Computed values

## Ba1 Si1 [No. 63]
DFT-PBEsol results
unit-cell volume (8 atoms): 240.3 Å³